DFT-HSE06 run on monoclinic hafnium titanate (P2/c), Ti self-interstitial (Tiᵢ) finished: transition level above valence band (+1/0) = 4.12 eV, transition level below conduction band (+1/0) = 0.70 eV
DFT-r2SCAN run on BaPO3F (P21/c), (100) surface, ending in Ba over O, from the bulk band edges finished: surface ionization energy = 5.89 eV